formula & symmetry & method & result \\
\hline
monoclinic CaLa₄Ru & P2₁/m & r2SCAN & energy above hull 103 meV/atom; cohesive energy 4.12 eV/atom; states at Fermi level 1.12 per eV per atom; unenhanced Sommerfeld coefficient 15.90 mJ/(mol K²); density 5.40 g/cm³ \\
rhombohedral Ir₃Cu & R3̄m & r2SCAN & energy above hull 42 meV/atom; cohesive energy 6.27 eV/atom; states at Fermi level 0.71 per eV per atom; unenhanced Sommerfeld coefficient 6.68 mJ/(mol K²); density 19.44 g/cm³; formation energy with spin-orbit coupling 0.037 eV/atom \\